r²SCAN run on PtSn4 [Ccce] finished: volume of the conventional unit cell (Z = 4) = 479.9 Å³